Simulation summary

[HSE06] AgGaTe2 in R3m: calculated band gap = 0.00 eV [experiment: AgGaTe2 (chalcopyrite, I-42d): band gap = 1.32 eV (direct)]
[r2SCAN] Ca-La-Rh compound Ca3LaRh2 in C2/m, No. 12: mean Bader charge (Ca) = 1.15 e, mean Bader charge (La) = 1.16 e, mean Bader charge (Rh) = -2.30 e
[PBEsol+SOC] Ti5Ta in P-62m: volume = 16.9 Å³ per atom
[r2SCAN] Sc8AsTe4Se3 in R-3m, No. 166: unscreened plasma energy of free electrons = 2.85 eV, least unscreened plasma energy over polarisations = 1.98 eV, lowest plasmon = 17.36 eV, sunlight absorbed by an opaque piece = 55 %, daylight through a 10 nm film = 58 %, width of hyperbolic range = 0.59 eV
[PET-MAD-S 1.6 (machine-learned potential)] strontium tantalum fluoride SrTaF7 in P21/m, No. 11: formation energy = -3.85 eV per atom
[r2SCAN] YBi7Ti6O24 in P1: electron density of states mass = 1.7 m_e, effective density of conduction states at 300 K = 5.6e+19 per cm³, distance to the next conduction band = 0.33 eV, hole mass = 7.1 m_e, hole density of states mass = 8.2 m_e, effective density of valence states at 300 K = 5.9e+20 per cm³
[r²SCAN+rVV10] BaPt2Sb2 in C2/m: field gradient Vzz (Ba) = -8.39 ×10²¹ V/m², field gradient's asymmetry (Ba) = 0.51, quadrupole coupling size (Ba) = 47.9 MHz, highest NQR line (Ba) = 25.0 MHz, field gradient Vzz (Sb) = 22.5 ×10²¹ V/m², field gradient's asymmetry (Sb) = 0.39
[r2SCAN] Ca-Y-Mg compound CaY3Mg2 in P4/mmm, No. 123: nearest neighbours (Y–Mg) = 3.27 Å, nearest neighbours (Ca–Y) = 3.80 Å